Calculated properties

Crystal & Symmetry & Case & Functional & Work of adhesion to MgO(001) (r2SCAN) [J m-2] & Wetting ratio on MgO(001) (r2SCAN) & Interfacial excess energy per unit area in contact with MgO(001) at the r²SCAN level [J m-2] \\
\hline
PdAs2 & Pa-3 & partner: MgO(001), face: (1 0 0) & r²SCAN & 0.19 & 0.11 & 1.79 \\